Computed values

With r2SCAN, we obtain for Y2NiAlGe5 in Amm2, no. 38 a net magnetic moment of 0.00 μB/formula unit.